DFT results

We ran MACE-MPA-0 (machine-learned potential) on BaAuSiGe2 (space group I4mm) and found that its volume of the conventional unit cell is 228.3 Å³ and its number of atoms in the cell is 10.
When TaOs3 (space group Pm-3m) is calculated with DFT-PBEsol, the volume of the conventional unit cell is 58.93 Å³ and the number of formula units Z is 1.
When MnBr2 (space group C2/m) is calculated with r2SCAN+rVV10, the volume of the conventional unit cell is 772.2 Å³ and the number of atoms in the cell is 30.
We ran DFT-PBE on Sc2InAlO6 (space group R3) and found that its volume of the conventional unit cell (hexagonal axes, 30 atoms) is 342.6 Å³.
We ran DFT-PBEsol on CaZn7O8 (space group P3m1) and found that its volume of the conventional unit cell (Z = 1) is 198.6 Å³.
We ran PET-OMat-S (machine-learned potential) on Ru4Ag2Cu5Ni (space group Cm) and found that its volume of the conventional unit cell (Z = 2) is 327.8 Å³.
We ran SevenNet-l3i5 (machine-learned potential) on NaMgF3 (space group Pnma) and found that its volume of the conventional unit cell (Z = 4) is 233.9 Å³.
We ran PET-OMat-S (machine-learned potential) on Mn2PtNiSb2 (space group P-62m) and found that its volume of the conventional unit cell is 316.7 Å³ and its number of formula units Z is 3.
When NaCaMgInBr6 (space group R3) is calculated with MACE-MPA-0 (machine-learned potential), the volume of the conventional unit cell (hexagonal axes, 30 atoms) is 958.9 Å³.
We ran DFT-r2SCAN on LiTiPtGa (space group F-43m) and found that its volume of the conventional unit cell (16 atoms) is 226.6 Å³.
We ran DFT-PBEsol on KGaTe2 (space group I-42d) and found that its volume of the conventional unit cell (Z = 4) is 563.3 Å³ and its volume per atom is 35.20 Å³.
When TlAg15Ga16Se24S8 (space group P1) is calculated with DFT-HSE06, the volume of the conventional unit cell (Z = 1) is 1568 Å³.
When ScBiO3 (space group Cc) is calculated with PET-MAD-S 1.6 (machine-learned potential), the volume of the conventional unit cell is 549.4 Å³, the number of formula units Z is 8 and the volume per atom is 13.74 Å³.
We ran DFT-r2SCAN on Cu2HgSnTe4 (space group C2) and found that its volume of the conventional unit cell is 484.4 Å³ and its number of formula units Z is 2.
We ran DFT-PBE on cubic K2SnBr6 (space group Fm-3m) and found that its volume of the conventional unit cell (Z = 4) is 1287 Å³.
When Li3Pd2Ga3 (space group R3m) is calculated with DFT-r2SCAN, the volume of the conventional unit cell (hexagonal axes, 24 atoms) is 336.5 Å³.